Computed values

r2SCAN with spin–orbit coupling run on zinc nitride [Ia-3], electrons in the conduction band (remark: The undoped crystal's own electrons and holes change the coefficient by 10 μV/K or more up to 10¹⁸ per cm³ at 600 K and up to 10¹⁹ at 900 K, and the second set's often at heavier doping and lower temperature too. Those values hang on the gap, and on giving electrons and holes the same relaxation time. r2SCAN usually makes a gap too narrow. HSE06 gives these bands a gap of 0.93 eV) finished: absolute Seebeck coefficient S(T = 300 K) at doping level N = 1e+18 cm⁻³ = -100 uV/K, absolute Seebeck coefficient S(T = 300 K) at doping level N = 1e+19 cm⁻³ = -43 uV/K
HSE06 with spin–orbit coupling run on Sr4Ta2O9 [P63/m], holes (remark: The holes are so heavy that they may hop rather than move in bands, which the calculation assumes) finished: absolute Seebeck coefficient S(T = 300 K) at doping level N = 1e+18 cm⁻³ = 746 uV/K, absolute Seebeck coefficient S(T = 300 K) at doping level N = 1e+19 cm⁻³ = 548 uV/K, absolute Seebeck coefficient S(T = 300 K) at doping level N = 1e+20 cm⁻³ = 350 uV/K, absolute Seebeck coefficient S(T = 300 K) at doping level N = 1e+21 cm⁻³ = 153 uV/K